ZnInAlO4 (Cmcm), N on O's site, site 8g at 0.24 0.51 0.25 by HSE -> (0/-) CTL above the VBM 1.31 eV, (0/-) CTL below the CBM 2.02 eV
Bi3O3(AsO4) (#160) by r²SCAN -> Fröhlich α (holes) 5.17, polaron binding energy for holes 238 meV, effective LO phonon energy ħω_LO 42 meV
KMgMnCl5 (#15) by HSE -> calculated energy band gap 5.73 eV
SrV3(BO3)4 (P1) by PBEsol+U -> ε(0) 17.9
HfNi2ZnAl4 (#139), neutral antisite Hf on the Zn sublattice, supercell of 32 atoms by r²SCAN -> DOS near EF (about ±0.4 eV) 0.395 states/eV per atom
Ti2Ge5C7 (R3m), +2.4% biaxial strain in the (0001) plane by GGA-PBEsol -> softest optical mode frequency at q = 0 (negative if unstable) 57.35 cm⁻¹, average high-frequency dielectric constant 11.19, directionally averaged long-wavelength refractive index 3.345
Fe3Co4 (Cm) by r²SCAN -> magnetisation μ0M 2.36 T, spin polarization at the Fermi level -59 %
ScNi5 (F-43m), +1.6% biaxial strain in the (111) plane by HISS -> calculated energy band gap 0.00 eV
Fr3CsBr4I4 (#38) by DSH -> calculated energy band gap 3.47 eV
Fr3HBr2 (#164) by HSEsol -> softest optical mode frequency at q = 0 (negative if unstable) 26.85 cm⁻¹
Fe2Si (diiron silicide) (#123) by r²SCAN -> largest on-site spin moment (sphere-integrated) 2.87 μB
TaMnPd6 (#123), under 10 GPa pressure by PET-OMat-S (machine-learned potential) -> cell volume per atom 14.6 Å³/atom
PrHg(100)/Co2MnSn(100) by r2SCAN+rVV10 -> interface separation energy 3.13 J/m2, shortest nearest-neighbor distance across the interface 2.48 Å, contact potential difference -1.08 eV
CeNi2As2 (#129) by r²SCAN -> resistivity × MFP, worst axis 40.7 ×10⁻¹⁶ Ω m²
MgHg2Te3 (#9), missing Te atom, site 4a: 0.37 0.08 0.13 by HSE (remark: further charges may be stable) -> (2+/0) CTL above the VBM 0.72 eV, (2+/0) CTL below the CBM 0.34 eV
HfS2 (P63/mmc) by r2SCAN+D4 -> bulk modulus B 39 GPa; vs lab value: HfS2 (P-3m1): bulk modulus 31.9 GPa
TlAgSe (Pnma) by HSE06+D3 -> total magnetic moment per atom 0.00 μB per atom
amorphous Ge-S-Sb-Si (30 at.% S, 14 at.% Sb and 6 at.% Si, balance Ge) by r2SCAN+rVV10 (remark: a learned potential made the glass; this method failed its lab check; its conductivities tend to be low) -> Allen-Feldman thermal conductivity at 100 K 0.194 W/(m K), Allen-Feldman thermal conductivity at 150 K 0.213 W/(m K), Allen-Feldman thermal conductivity at 200 K 0.221 W/(m K), Allen-Feldman thermal conductivity at 250 K 0.225 W/(m K), Allen-Feldman thermal conductivity at 400 K 0.230 W/(m K), Allen-Feldman thermal conductivity at 500 K 0.231 W/(m K)
MgNiFe4O8 (C2/m) by r2SCAN+U shifted to the HSE06 gap -> calculated energy difference ΔE (absorption onset minus band gap) 0.72 eV, direct absorption onset at α = 10 μm⁻¹ 3.70 eV, direct optical absorption coefficient α at λ = 589 nm 0.00 per μm, ideal solar cell efficiency η (thickness L = 0.5 μm, direct absorption) 1.9 %
Ge3Se2Te (#11) by WC (remark: doubtful: it includes the strain energy of another functional's geometry) -> formation energy per atom -0.19 eV atom⁻¹
Na4Si3Ge (#25), biaxially strained by +1% in the (010) plane, cell otherwise fixed by LDA -> DOS near EF (about ±0.2 eV) 0.271 states/eV per atom
InAs(110) on top of AlSb(110) by r2SCAN+rVV10 -> valence band offset Ev(InAs) − Ev(AlSb) -0.25 eV; vs lab value: the interface of AlSb with InAs: valence band offset 0.13 eV (AlSb's edge is the higher, (001) face)
Cu2NpIrO8 (#65) by r2SCAN+U -> shortest Ir–O distance 1.91 Å, shortest Cu–O distance 1.97 Å, shortest Np–O distance 1.98 Å
Ca2MgCrN4 (#31) by r²SCAN -> chromium 3d occupation number per atom 4.2, DOS-weighted average of E − E_VBM over occupied Cr 3d states -3.45 eV, nitrogen 2p occupation number per atom 4.4, DOS-weighted average of E − E_VBM over occupied N 2p states -2.18 eV
Zr2MoAu (P4/mmm), +1.5% shear strain between [100] and [001] by r²SCAN (remark: without LO-TO splitting) -> ω_max(Γ) 229 cm⁻¹
C3H2K2O5 (#14) by r2SCAN+rVV10 -> conduction-band density-of-states effective mass 4.9 m₀, conduction band effective density of states Nc at 300 K 2.7e+20 cm⁻³, ΔE to next CB 0.00 eV, mh 31 m₀, hole DOS effective mass 21 m₀, Nv at 300 K 2.4e+21 cm⁻³
CaLaRh (#156) by r2SCAN+rVV10 -> shortest La–Rh distance 2.74 Å, shortest Ca–Rh distance 2.91 Å
K2OsBr6 (potassium hexabromoosmate(IV)) (#225), uniaxial [111] strain of +2% by LDA -> DOS near EF (about ±0.2 eV) 0.601 states/eV per atom, spin polarization near EF -83.94 %, highest spin moment of any atom 1.370 μB
AgTeO3 (P21/m) by r2SCAN+rVV10 -> elastic shear modulus 40 GPa, modulus of elasticity in tension 105 GPa
NaNCO (#63) by r2SCAN+rVV10 -> density 1.959 g cm⁻³, average nearest-neighbour interatomic distance 1.513 Å, a-axis lattice constant 3.385 Å, b 10.66 Å, c-axis lattice parameter 6.108 Å, mean distance between the sodium site and the 2 closest atoms 2.441 Å
PtCuAu6 (#123) by r²SCAN -> density of states at the Fermi energy including spin-orbit interaction 0.32 per eV per atom
TlNpH2Cl8 (#2) by r2SCAN+rVV10 -> E_hull 30 meV atom⁻¹, energy of cohesion 3.23 eV atom⁻¹, density 4.06 g cm⁻³